First-principles data

Compound, Symmetry, Functional, Result
lanthanum palladium silver antimonide La2Pd4AgSb3, "P-4m2, tetragonal", r²SCAN, states at the Fermi level per eV per atom of its element (La 5d) 0.49; states at the Fermi level per eV per atom of its element (La 4f) 0.088; states at the Fermi level per eV per atom of its element (Pd 4d) 0.20; states at the Fermi level per eV per atom of its element (Ag 4d) 0.036; states at the Fermi level per eV per atom of its element (Sb 5s) 0.020; states at the Fermi level per eV per atom of its element (Sb 5p) 0.31
zirconium gold carbide Zr3AuC2, "P6_3/mmc, hexagonal", r²SCAN, states at the Fermi level per eV per atom of its element (Zr 4d) 0.67; states at the Fermi level per eV per atom of its element (Au 5d) 0.096; states at the Fermi level per eV per atom of its element (C 2p) 0.12
intermetallic NiPt4CuGa2, "P4/mmm, tetragonal", r²SCAN, states at the Fermi level per eV per atom of its element (Ni 3d) 1.35; states at the Fermi level per eV per atom of its element (Pt 5d) 0.31; states at the Fermi level per eV per atom of its element (Cu 3d) 0.10; states at the Fermi level per eV per atom of its element (Ga 4s) 0.044; states at the Fermi level per eV per atom of its element (Ga 4p) 0.23
lanthanum ruthenium carbide LaRu2C2, "Fddd, orthorhombic", r²SCAN, states at the Fermi level per eV per atom of its element (La 5d) 0.73; states at the Fermi level per eV per atom of its element (La 4f) 0.10; states at the Fermi level per eV per atom of its element (Ru 4d) 0.58; states at the Fermi level per eV per atom of its element (C 2p) 0.19